DFT results

Formula  Symmetry  Method  Result
MnHg₂NaCl₈  P1̄  r²SCAN+U+rVV10  energy above hull (E_hull) 27 meV atom⁻¹; theoretical density 4.31 g/cm^3; formation energy with SOC -1.121 eV atom⁻¹
K₂RbCsH₄  I4/mmm  r²SCAN+rVV10  energy above hull (E_hull) 31 meV atom⁻¹; cohesive energy of the solid 1.87 eV atom⁻¹; theoretical density 2.40 g/cm^3
CaCs₄Ge₃Br₁₂  Im3̄m  r²SCAN+rVV10  energy above hull (E_hull) 20 meV atom⁻¹; cohesive energy of the solid 3.24 eV atom⁻¹; theoretical density 4.26 g/cm^3
SnCaN₂  Pna2₁  r2SCAN  energy above hull (E_hull) 25 meV atom⁻¹; cohesive energy of the solid 4.31 eV atom⁻¹; theoretical density 4.70 g/cm^3; formation energy with SOC -0.575 eV atom⁻¹
KBiHgS3  P21/m  r²SCAN+rVV10  energy above hull (E_hull) 67 meV atom⁻¹; cohesive energy of the solid 2.89 eV atom⁻¹; theoretical density 5.35 g/cm^3; formation energy with SOC -0.600 eV atom⁻¹
Tl4PaU3O12  Im-3m  r²SCAN+U  energy above hull (E_hull) 0.0 meV atom⁻¹; theoretical density 9.90 g/cm^3
CdGe₅Br₁₂  C2/m  r²SCAN+rVV10  energy above hull (E_hull) 15 meV atom⁻¹; cohesive energy of the solid 2.82 eV atom⁻¹; theoretical density 4.55 g/cm^3
C9H23N3Si  P-1  r²SCAN+rVV10  energy above hull (E_hull) 179 meV atom⁻¹; cohesive energy of the solid 4.09 eV atom⁻¹; theoretical density 1.14 g/cm^3